Formula & Space group & Theory & Unit-cell volume [Å³] & Number of atoms in the cell \\
\hline
CaBeC & Pnma & r2SCAN+rVV10 & 164.8 & 12 \\